Calculated properties

MnCoB (space group Fmmm), (110) surface by r2SCAN => surface energy 2.51 J/m2
intermetallic Ba2Ga7Sn (space group P-4m2) by PBEsol+SOC => plasma energy 5.1 eV, root mean square Fermi speed 0.92 ×10⁶ m/s, states of both spins at Fermi level 0.27 per eV per atom, electron phonon coupling lambda 0.40, transport electron phonon coupling 0.41, phonon energy below which half of the transport coupling lies 10 meV
magnesium aluminum silicide MgAl2Si2 (space group P-3m1) by r2SCAN+SOC (remark: The undoped crystal's own electrons and holes change the coefficient by 10 μV/K or more up to 10²¹ per cm³ at 300 K, up to 10²¹ at 600 K and up to 10²¹ at 900 K, and the second set's often at heavier doping and lower temperature too. Those values, of which some even have their sign reversed, hang on the overlap, and on giving electrons and holes the same relaxation time. r2SCAN can close a real gap. HSE06 gives these bands no gap) => undoped conductivity over relaxation time (a, 300 K) 66 ×10¹⁸ per Ω m s, undoped conductivity over relaxation time (a, 600 K) 74 ×10¹⁸ per Ω m s, undoped conductivity over relaxation time (a, 900 K) 86 ×10¹⁸ per Ω m s, undoped conductivity over relaxation time (c, 300 K) 76 ×10¹⁸ per Ω m s, undoped conductivity over relaxation time (c, 600 K) 80 ×10¹⁸ per Ω m s, undoped conductivity over relaxation time (c, 900 K) 84 ×10¹⁸ per Ω m s
potassium cerium indium selenide K4Ce3InSe8 (space group R-3m) by r2SCAN+rVV10 => site moments (Ce) 0.97 μB
intermetallic Hf5Au3 (space group P4/mmm) by r2SCAN => shear modulus 45.4 GPa, Young's modulus 123 GPa, Poisson ratio 0.36, density 15.3 g/cm³, hydrostatic bulk modulus 145 GPa, universal anisotropy index 2.7
intermetallic La2MgZn4In3 (space group P-4m2) by r2SCAN => resistivity times mean free path along worst axis 30.3 ×10⁻¹⁶ Ω m²
intermetallic ZrRh3Zn2 (space group P-3m1) by PBEsol => density of states within about 0.4 eV of the Fermi level 0.375 states/eV per atom
Mg3Pd3Zn2 (space group Immm) by r2SCAN => reflectance (450 nm) 57 %, reflectance (550 nm) 69 %, reflectance (633 nm) 77 %, reflectance (650 nm) 78 %